SrZn2Sb2 [P-3m1, no. 164], under biaxial strain of +4.5% in the (0001) plane by PBE+D3(BJ) (remark: doubtful) -> density of states within about 0.2 eV of the Fermi energy 0.075 states/eV per atom